We ran HSE06 hybrid DFT on ZnO [P63mc] (+1% biaxial strain in the (11-20) plane, other dimensions held) and found that its lowest optical phonon at the zone centre (negative if imaginary) is 32.87 cm⁻¹.
We ran r2SCAN meta-GGA on Sr₃Y₂UN₆ [C2/m] and found that its mean Bader charge (Sr) is 1.42 e, its mean Bader charge (Y) is 2.00 e, its mean Bader charge (U) is 2.45 e and its mean Bader charge (N) is -1.79 e.